Simulation summary

crystal; space group; method; result
scandium orthovanadate (ScVO4); Cmcm; DFT (r2SCAN); "rms displacement along one axis at 298 K (Sc) 0.079 Å; rms displacement along one axis at 298 K (V) 0.071 Å; rms displacement along one axis at 298 K (O) 0.092 Å"
yavapaiite-type BaGeP2O8; C2/m; DFT (r2SCAN); "rms displacement along one axis at 298 K (Ba) 0.094 Å; rms displacement along one axis at 298 K (Ge) 0.063 Å; rms displacement along one axis at 298 K (P) 0.064 Å; rms displacement along one axis at 298 K (O) 0.090 Å"
C16H12N2O2; P-1; r2SCAN+rVV10; "rms displacement along one axis at 298 K (C) 0.160 Å; rms displacement along one axis at 298 K (H) 0.221 Å; rms displacement along one axis at 298 K (O) 0.182 Å; rms displacement along one axis at 298 K (N) 0.146 Å"
orthorhombic erbium ferrite; -; r2SCAN+U; "rms displacement along one axis at 298 K (Er) 0.067 Å; rms displacement along one axis at 298 K (Fe) 0.062 Å; rms displacement along one axis at 298 K (O) 0.075 Å"
Rb8I4Br3Cl; R-3m; r2SCAN+rVV10; "rms displacement along one axis at 298 K (Rb) 0.181 Å; rms displacement along one axis at 298 K (I) 0.182 Å; rms displacement along one axis at 298 K (Br) 0.180 Å; rms displacement along one axis at 298 K (Cl) 0.186 Å"
SnAg6Te4; Fmm2; r2SCAN+rVV10; "rms displacement along one axis at 298 K (Ag) 0.175 Å; rms displacement along one axis at 298 K (Sn) 0.164 Å; rms displacement along one axis at 298 K (Te) 0.145 Å"
ZnCa2O3; Cmc21; DFT (r2SCAN); "rms displacement along one axis at 298 K (Ca) 0.087 Å; rms displacement along one axis at 298 K (Zn) 0.088 Å; rms displacement along one axis at 298 K (O) 0.092 Å"
Ruddlesden-Popper Mn2Sr3O7; -; r2SCAN+U; "rms displacement along one axis at 298 K (Sr) 0.068 Å; rms displacement along one axis at 298 K (Mn) 0.051 Å; rms displacement along one axis at 298 K (O) 0.078 Å"